Computed values

HoTe3 (Cmcm, #63) / r2SCAN+rVV10 / elastic stiffness C11 106 GPa / elastic stiffness C12 12.3 GPa / elastic stiffness C13 73.1 GPa / elastic stiffness C22 60.7 GPa / elastic stiffness C23 11.3 GPa / elastic stiffness C33 109 GPa
Ba2Rh2Si (C2/c) / r²SCAN / elastic stiffness C11 48.6 GPa / elastic stiffness C12 31.6 GPa / elastic stiffness C13 34.5 GPa / elastic stiffness C22 71.8 GPa / elastic stiffness C23 40.2 GPa / elastic stiffness C33 97.6 GPa
NiAu2Zn (P4/mmm, #123) / r²SCAN / elastic stiffness C11 218 GPa / elastic stiffness C12 125 GPa / elastic stiffness C13 145 GPa / elastic stiffness C33 190 GPa / elastic stiffness C44 75.7 GPa / elastic stiffness C66 34.8 GPa
FeSeS (Pmn21) / r²SCAN / elastic stiffness C44 129 GPa / elastic stiffness C55 89.6 GPa / elastic stiffness C66 127 GPa